1. CH4CsN3 (cesium guanidinate) in Pnma, n-type carriers: HSE06 + spin-orbit coupling thermopower S with 1e+18 carriers/cm³ at 900 K -766 μV/K, thermopower S with 1e+19 carriers/cm³ at 900 K -568 μV/K, thermopower S with 1e+20 carriers/cm³ at 900 K -368 μV/K, thermopower S with 1e+21 carriers/cm³ at 900 K -164 μV/K
2. NiZrSe5 in Pnma: r2SCAN+rVV10 density ρ 5.73 g/cm³, energy relative to the most stable decomposition products 139 meV/atom, energy of cohesion 4.20 eV atom⁻¹, total DOS at the Fermi energy 0.07 per eV per atom
3. H-terminated diamond(111) with a ScAs overlayer: r2SCAN with HSE06 band edges (remark: this method failed its lab check) ΦBn 2.32 eV, ΦBp 2.97 eV
4. Ge3(PO4)F3 in P1: DFT-r2SCAN (remark: signs depend on the cell's orientation) piezoelectric constant e31 0.32 C/m2, piezoelectric constant e32 -0.19 C/m2, piezoelectric constant e33 0.21 C/m2, piezoelectric constant e34 0.07 C/m2, piezoelectric constant e35 -0.07 C/m2, piezoelectric constant e36 0.20 C/m2